DFT results

At the PET-OMAD-S (machine-learned potential) level, VTa4C5 [R-3m] shows a conventional cell volume (hexagonal axes) of 315.4 Å³ and a number of formula units Z of 3.
According to r2SCAN, Ir5Os2Ru3Re2 [Pm] has a conventional cell volume of 168.1 Å³, a number of atoms in the cell of 12 and a volume per atom of 14.01 Å³.
At the MEAM (force field) level, Fe7Ni [P-6m2] shows a conventional cell volume (Z = 1) of 93.50 Å³ and a volume per atom of 11.69 Å³.
At the HSE06+D3 level, δ-cesium tin iodide shows a conventional cell volume of 834.0 Å³, a number of atoms in the cell of 20 and a volume per atom of 41.70 Å³.
According to PBEsol, ordered PbZr0.5Ti0.5O3 [I4mm] has a conventional cell volume of 266.1 Å³ and a number of atoms in the cell of 20.
According to LDA+U, Ag2RuO2F4 [C2/m] has a conventional cell volume (Z = 2) of 231.1 Å³ and a volume per atom of 12.84 Å³.
At the PBE level, VLaB2 [Pnma] shows a conventional cell volume of 250.9 Å³ and a number of formula units Z of 4.
At the r2SCAN level, Mn4MgGe3 [P-31m] shows a conventional cell volume (16 atoms) of 255.0 Å³.
According to rVV10, AlBN2 [Pmm2] has a conventional cell volume of 90.79 Å³ and a number of atoms in the cell of 8.
At the r2SCAN level, Eu2CmTaO6 [P21/c] shows a conventional cell volume of 288.4 Å³ and a number of atoms in the cell of 20.
At the vdW-DF-cx level, Zr10AlCd6Sn [P-31m] shows a conventional cell volume (18 atoms) of 383.6 Å³ and a volume per atom of 21.31 Å³.
At the HSE06+D3(BJ) level, C4H8N2S4 [C2/m] shows a conventional cell volume of 498.2 Å³ and a number of atoms in the cell of 36.
At the PET-OMat-S (machine-learned potential) level, ordered Mg0.8Zn0.2O [I4/mmm] shows a conventional cell volume (20 atoms) of 195.2 Å³.
According to LDA, Ge2TeSe [P4/mmm] has a conventional cell volume of 92.10 Å³, a number of formula units Z of 1 and a volume per atom of 23.03 Å³.
At the SevenNet-l3i5 (machine-learned potential) level, SrClBr [P2_1/m] shows a conventional cell volume of 205.2 Å³ and a number of formula units Z of 2.
At the HSE06 level, Ag2SrTe2 [I4/mmm] shows a conventional cell volume (10 atoms) of 279.7 Å³ and a volume per atom of 27.97 Å³.
According to PET-OMAD-S (machine-learned potential), GaCsTe2 [P-1] (remark: doubtful) has a conventional cell volume (Z = 2) of 311.5 Å³.
According to SevenNet-0 (machine-learned potential), Zn3Mg4O7 [R-3m] has a conventional cell volume (hexagonal axes, 42 atoms) of 414.9 Å³ and a volume per atom of 9.878 Å³.
At the PBE level, B2 PtSc shows a conventional cell volume of 36.04 Å³ and a number of atoms in the cell of 2.
At the LDA level, GeSi5 [I-4m2] shows a conventional cell volume (Z = 2) of 242.8 Å³ and a volume per atom of 20.23 Å³.
According to B3LYP, CaB2GeO6 [R-3] has a conventional cell volume (hexagonal axes) of 307.4 Å³, a number of atoms in the cell of 30 and a volume per atom of 10.25 Å³.
According to r2SCAN, Na4AgCl5 [Immm] has a conventional cell volume of 437.8 Å³ and a number of formula units Z of 2.
According to r2SCAN+U, Rb2Ni2F7 [P4/mmm] has a conventional cell volume (11 atoms) of 158.2 Å³ and a volume per atom of 14.38 Å³.
At the r2SCAN+rVV10 level, VNaRb2I6 [C2/m] shows a conventional cell volume of 787.4 Å³ and a number of formula units Z of 2.